Simulation summary

[r²SCAN] Pt3RuSc4 [P4/mmm, No. 123]: states at the Fermi level per eV per atom of its element (Sc 3d) = 0.37, states at the Fermi level per eV per atom of its element (Ru 4d) = 0.32, states at the Fermi level per eV per atom of its element (Pt 5d) = 0.29